Q: What does DFT (r2SCAN) give for chalcopyrite CdSiAs2?
A: The ΔE_f is -0.20 eV atom⁻¹.
When CdSiAs2 (I-42d) is measured, the formation enthalpy is -74.5 kJ/mol.

Q: What does DFT (r2SCAN) give for Ti2CrB6 (P6/mmm, #191)?
A: The ΔE_f is -0.85 eV atom⁻¹.

Task: estimate the DFT (r2SCAN) result for AgO2 (Cccm, #66).
Answer: ΔE_f 0.09 eV atom⁻¹

Task: estimate the DFT (r2SCAN) result for NaPr2OsO6 (P2_1/c, #14).
Answer: ΔE_f -2.58 eV atom⁻¹